| formula | space group | system | theory | remark | result |
|---|---|---|---|---|---|
| Ti4PTe5 | C2/m | - | r2SCAN | - | electrons per atom (filled shells, Ti 3d) 2.9; band centre from the Fermi level (filled shells, Ti 3d) -2.16 eV; electrons per atom (filled shells, P 3p) 3.9; band centre from the Fermi level (filled shells, P 3p) -4.14 eV; electrons per atom (filled shells, Te 5s) 1.8; band centre from the Fermi level (filled shells, Te 5s) -11.21 eV |
| Ba₆N₂Zn | C2/m | - | r2SCAN+rVV10 | - | plasma frequency 0.66 eV; rms Fermi velocity 1.58 ×10⁵ m/s; resistivity times mean free path 196 ×10⁻¹⁶ Ω m²; lowest plasma frequency 0.38 eV; highest plasma frequency 0.77 eV; resistivity times mean free path along best axis 145 ×10⁻¹⁶ Ω m² |
| As₃PSn₂Zn₂ | C2 | - | r2SCAN | - | bulk modulus 65 GPa |
| Ti3Ga4 | I4/mmm | - | r2SCAN | - | states at the Fermi level per eV per atom of its element (Ti 3d) 1.35; states at the Fermi level per eV per atom of its element (Ga 4s) 0.011; states at the Fermi level per eV per atom of its element (Ga 4p) 0.16 |
| SnTi₂ | P6₃/mmc | ε_biax = -3% in the (0001) plane | r2SCAN | - | lowest optical phonon at the zone centre (negative if imaginary) 31.50 cm⁻¹ |
| CaYAgZn | P4mm | (110) surface, ending in CaYAgZn over CaYAgZn | r2SCAN | - | surface energy 0.9 J/m² |
| C₂MgSbSc₄ | P6̄m2 | - | r2SCAN | - | resistivity times mean free path along worst axis 304 ×10⁻¹⁶ Ω m² |
| BCl₂O₃RbZn₂ | R32 | vacancy on the Cl sublattice (VCl), growth conditions most conducive to defect formation | r2SCAN with HSE06 band edges | - | formation energy with Fermi level at valence band top (charge +1) -2.27 eV; formation energy with Fermi level at valence band top (charge 0) 1.72 eV; formation energy with Fermi level at valence band top (charge -1) 6.32 eV |
| zinc blende BePo | - | - | r2SCAN | signs depend on the cell's orientation | Pockels coefficient (r41) 0.91 pm/V |
| H₂O₂Sr | Pnma | vacancy on the Sr sublattice (VSr), growth conditions most conducive to defect formation | r2SCAN with HSE06 band edges | further charges may be stable | formation energy with Fermi level at valence band top (charge -2) 7.67 eV |
| Fe₅Pt | Cmmm | - | r2SCAN | - | site moments (Pt) 0.58 μB |
| AlCuSSe | Cc | - | r2SCAN | - | rms displacement at 298 K (Cu, a) 0.123 Å; rms displacement at 298 K (Cu, b) 0.126 Å; rms displacement at 298 K (Cu, c) 0.125 Å; rms displacement at 298 K (Al, a) 0.092 Å; rms displacement at 298 K (Al, b) 0.094 Å; rms displacement at 298 K (Al, c) 0.091 Å |
| GaS₅Sr₂Y | Cmc2₁ | - | r2SCAN | signs depend on the cell's orientation | piezoelectric stress coefficient (e15) 0.12 C/m²; piezoelectric stress coefficient (e24) 0.00 C/m²; piezoelectric stress coefficient (e31) 0.09 C/m²; piezoelectric stress coefficient (e32) 0.23 C/m²; piezoelectric stress coefficient (e33) -0.09 C/m² |
| CaSbSn | P4/nmm | - | r2SCAN+rVV10 | - | volume 31 Å³ per atom |
| In₂NaPaTe₄ | P2/m | - | r2SCAN+rVV10 | - | sizes of spin moments (with spin-orbit coupling, Pa) 0.70 μB |
| TiOs on β-Ga₂O₃(010) | - | - | r2SCAN with HSE06 band edges | this method failed its lab check | electron barrier 0.02 eV; hole barrier 4.17 eV |